First-principles data

| crystal | symmetry | case | functional | remark | result |
|---|---|---|---|---|---|
| (11-20)-oriented NaCu4S4 surface | P-3m1 | 7.5-Å-thick slab | PBEsol | - | γ_surf 0.50 J m⁻² |
| ZrGa | I41/amd | - | r2SCAN | - | Eliashberg coupling constant λ 0.26; share of the total EPC constant due to the three lowest-frequency phonon branches 27 %; critical temperature for superconductivity 0.00 K; Tc (anisotropic) 0.00 K; γ (with electron-phonon mass enhancement) 2.7 mJ/(K² mol of formula units); Fermi-level density of states g(EF) summed over spin 0.46 per eV per atom |
| YCu2Al | R-3m | - | r2SCAN | - | Drude plasma energy ħΩ_p 5.13 eV; √⟨v_F²⟩ 7.03 ×10⁵ m/s; ρ0 × λ 13.7 ×10⁻¹⁶ Ω m²; smallest intraband plasma frequency 3.72 eV; maximum plasma frequency 5.71 eV; ρ0λ along the best axis 11.4 ×10⁻¹⁶ Ω m² |
| NbCoAs | Pnma | - | r2SCAN | - | magnitude of e²qQ/h at the Co site 14.4 MHz; highest Co NQR frequency 2.98 MHz; Vzz(As) 3.76 ×10²¹ V/m²; asymmetry parameter of the electric field gradient at As 0.12; magnitude of e²qQ/h at the As site 28.3 MHz; highest As NQR frequency 14.2 MHz |
| AgMnBr4 | P21/c | - | HSE06 | - | computed band gap 0.76 eV |
| TaB(001) [Cmcm] deposited on Lu2SiO5(20-1) [C2/c] | - | - | r2SCAN+rVV10 with HSE06 band edges | this method failed a lab check: a barrier's change between two metals on one substrate | n-type Schottky barrier height 1.95 eV; p-type Schottky barrier height 4.57 eV |
| SrMg2Sb2 | P-3m1 | Al_Mg, growth conditions giving the lowest defect formation energy | r2SCAN+rVV10 with HSE06 band edges | - | charge-state +1 formation energy (EF at the VB maximum) -0.49 eV; charge-state 0 formation energy (EF at the VB maximum) 0.98 eV |
| Ba4SiGeO8 | Pmn21 | - | r2SCAN | - | V/N 16.5 Å^3/atom |
| ZnSc5Se4 | I4/m | - | r2SCAN | - | spectral width of the indefinite-permittivity range 0.00 eV; average interband contribution to Im(ε) in the 800–2500 nm range 26 |
| C6H4INS2 | P212121 | - | r2SCAN+rVV10 | - | E_hull 327 meV atom⁻¹; atomisation energy per atom 4.74 eV per atom; density 2.37 g cm⁻³; spin-orbit-corrected formation energy per atom 0.114 eV per atom |
| U2NpHfN4 | P2/m | - | r2SCAN | - | size of the spin moment per neptunium atom with spin-orbit interaction included 2.55 μB |
| (100)-oriented BaY2Te4 surface | Pnma | - | r2SCAN | - | γ_surf 0.42 J m⁻² |